Computed values

## C14 ZrAl₂
DFT-PBE results
ρ_calc: 4.53 g cm⁻³
energy above the lowest-energy combination of other phases: -37 meV atom⁻¹
cohesive energy E_c: 4.89 eV atom⁻¹
DOS at the Fermi level: 0.35 per eV per atom
experiment: density = 4.561 g/cm³ (X-ray density)

## TaZrC₂ (space group P4/mmm)
DFT-PBEsol results
D(E) averaged from about 0.2 eV below to about 0.2 eV above E_F: 0.284 states/eV per atom
mean magnitude of the group velocity on the Fermi surface: 7.520 10⁵ m/s
orientationally averaged unscreened plasma frequency: 6.364 eV
in-plane Drude plasma frequency: 6.268 eV
c-axis Drude plasma frequency: 6.551 eV
direction-averaged ρλ: 9.806 10⁻¹⁶ Ω m²

## RuSiP₃ (space group P1̄)
DFT-HSE06 results
calculated minimum vertical gap between the valence and conduction bands: 1.93 eV

## NaLuPd₆O₈ (space group Pm3̄)
DFT-r2SCAN results
ρ_calc: 8.46 g cm⁻³
energy above the lowest-energy combination of other phases: -20 meV atom⁻¹
cohesive energy E_c: 4.55 eV atom⁻¹
DOS at the Fermi level: 0.14 per eV per atom